Calculated properties

Within r2SCAN+rVV10, Bi<sub>2</sub>IrRhZr<sub>2</sub> (I-42d, #122) is found to have a total magnetic moment per formula unit of 0.00 μB.
Within r2SCAN, FeNbO4 (P-1) is found to have a total magnetic moment per formula unit of 0.00 μB.
Within r2SCAN, Be<sub>2</sub>Mn (P6<sub>3</sub>/mmc, #194) is found to have a total magnetic moment per formula unit of 0.00 μB.
Within HSE06, Sr16Sc7GaW8O48 (P-1) is found to have a total magnetic moment per formula unit of 0.00 μB.